Calculated properties

Calculations on NaNbO₃ in #161 with r²SCAN yield a volume of the unit cell (hexagonal axes, Z = 6) of 359.1 Å³.